| Formula | Symmetry | Method | Result |
|---|---|---|---|
| orthorhombic Nb7MoN8 | Pmm2 | PBE | cell volume V 170.2 Å³; number of atoms in the cell 16 |
| HfAuAl | R3m | r²SCAN | cell volume V (hexagonal axes) 349.9 Å³; number of formula units Z 6 |
| Na3Co(AsO4)(BO3) | P21/m | r2SCAN+U | cell volume V (Z = 2) 299.8 Å³; volume per atom 11.53 Å³ |
| monoclinic In5BN3P3 | Cm | PBE | cell volume V 455.7 Å³; number of atoms in the cell 24 |
| tetragonal TaSiC2 | P-4m2 | PBEsol | cell volume V 48.90 Å³; number of formula units Z 1 |
| hcp Ru | P6_3/mmc | r²SCAN | cell volume V 27.09 Å³; number of atoms in the cell 2 |
| cubic Cr23C6 | Fm-3m | LDA | cell volume V (Z = 4) 1108 Å³; volume per atom 9.550 Å³ |
| monoclinic KTlGe2H6 | Pm | vdW-DF3-opt2 | cell volume V (10 atoms) 160.3 Å³ |
| wurtzite AlSb | - | MACE-MPA-0 (machine-learned potential) | cell volume V (4 atoms) 119.8 Å³ |
| tetragonal HfCrN | P4/nmm | PET-OMat-S (machine-learned potential) | cell volume V (6 atoms) 71.94 Å³ |
| triclinic Hg7In32TcSe24 | P1 | r2SCAN+rVV10 | cell volume V 1779 Å³; number of formula units Z 1 |
| SnGe3Se4 | Cmmm | PBEsol | cell volume V 376.4 Å³; number of formula units Z 2 |
| tetragonal HfNbMn2 | P4/mmm | PET-OMat-S (machine-learned potential) | cell volume V (Z = 1) 60.31 Å³ |
| tetragonal AgAl8 | I4/mmm | r²SCAN | cell volume V (Z = 2) 290.2 Å³ |
| monoclinic Y2C3N6 | C2/m | r²SCAN | cell volume V (22 atoms) 280.4 Å³; volume per atom 12.74 Å³ |
| monoclinic AuCuIn2Sn6 | C2 | PBE | cell volume V (Z = 2) 516.2 Å³; volume per atom 25.81 Å³ |